When Nb₂Sn (Fmmm) is calculated with AM05, the volume of the unit cell is 225.0 Å³ and the number of atoms in the cell is 12.